* orthorhombic BiSbSe3 (Pnma), Tb on Bi's site: r2SCAN+rVV10 with HSE06 band edges zero-phonon line (ZPL) for hole capture at q = +1 0.81 eV, relaxation energy E_rel (hole capture, initial charge +1) 0.61 eV, mean phonon energy of the q → q + 1 hole-capture transition with q = +1 3 meV, Huang–Rhys factor (lower bound) for hole capture in the +1 charge state 222.2, classical barrier for nonradiative hole capture in charge state +1 0.02 eV